formula	symmetry	method	result
orthorhombic SnAgAsS4	Imma	r2SCAN with spin–orbit coupling	VB spin splitting 0.00 meV; valence-band spin-splitting constant 0.00 eV Å; spin-splitting energy ΔE (CB) 0.00 meV; spin-splitting strength α in the conduction band 0.00 eV Å
triclinic AuPbF4	P-1	r2SCAN with spin–orbit coupling	VB spin splitting 0.00 meV; valence-band spin-splitting constant 0.00 eV Å; spin-splitting energy ΔE (CB) 0.00 meV; spin-splitting strength α in the conduction band 0.00 eV Å
trigonal TiAgRbF6	P312	r2SCAN with spin–orbit coupling	VB spin splitting 2 meV; spin-splitting energy ΔE (CB) 0.00 meV
triclinic Re2La3O9	P-1	r2SCAN with spin–orbit coupling	VB spin splitting 0.00 meV; valence-band spin-splitting constant 0.00 eV Å; spin-splitting energy ΔE (CB) 0.00 meV; spin-splitting strength α in the conduction band 0.00 eV Å
FrRbS2	Imm2	r2SCAN with spin–orbit coupling	VB spin splitting 5 meV; valence-band spin-splitting constant 0.15 eV Å; spin-splitting energy ΔE (CB) 28 meV
orthorhombic LaCaPH2	Cmcm	r2SCAN with spin–orbit coupling	VB spin splitting 0.00 meV; valence-band spin-splitting constant 0.00 eV Å; spin-splitting energy ΔE (CB) 0.00 meV; spin-splitting strength α in the conduction band 0.00 eV Å
monoclinic Hf2Rb5F13	C2/m	r2SCAN with spin–orbit coupling	VB spin splitting 0.00 meV; valence-band spin-splitting constant 0.00 eV Å; spin-splitting energy ΔE (CB) 0.00 meV; spin-splitting strength α in the conduction band 0.00 eV Å
NbOF3	P42/mnm	r2SCAN with spin–orbit coupling	VB spin splitting 0.00 meV; valence-band spin-splitting constant 0.00 eV Å; spin-splitting energy ΔE (CB) 0.00 meV; spin-splitting strength α in the conduction band 0.00 eV Å